compound & system & functional & E$_{form}$ at the VBM (q = +1) [eV] & E$_{form}$ at the VBM (q = 0) [eV] & E$_{form}$ at the VBM (q = -1) [eV] \\
\hline
cordierite (Al$_4$Mg$_2$Si$_5$O$_{18}$) & P dopant on a Si site, 4a site, fractional coordinates 0, 0, 0.25, growth limit where the defect forms most readily & r2SCAN with HSE06 band edges & -3.02 & 2.63 & 7.94 \\